DFT results

formula & symmetry & functional & remark & result \\
\hline
HfNbRuZn & I4/mmm, No. 139 & r²SCAN+SOC & - & volume of the unit cell (Z = 4) 265.5 Å³ \\
LuNi2Al5 & Immm, No. 71 & PBEsol & - & volume of the unit cell 251.5 Å³; number of atoms in the cell 16 \\
Ni3CdGe4O8 & Pm, No. 6 & PBE & not the ground state & volume of the unit cell 228.7 Å³; number of formula units Z 1; volume per atom 14.29 Å³ \\
In2SnS & P1 & r2SCAN & - & volume of the unit cell (Z = 4) 503.1 Å³ \\